First-principles data

We ran r2SCAN on IrLa₅Ge₂N (Cmc2₁, No. 36) and found that its plasma energy ħω_p is 1.19 eV, its rms Fermi velocity ⟨v_F²⟩^(1/2) is 1.54 ×10⁵ m/s, its ρλ is 58.7 ×10⁻¹⁶ Ω m², its smallest principal plasma frequency is 0.96 eV, its maximum Drude plasma frequency is 1.37 eV and its ρλ product along the best axis is 46.4 ×10⁻¹⁶ Ω m².